Calculated properties

C6H15BrN3NaO3 (P31c) | r²SCAN+rVV10 | specific isochoric heat capacity c_v at T = 298 K: 0.968 J/(g K)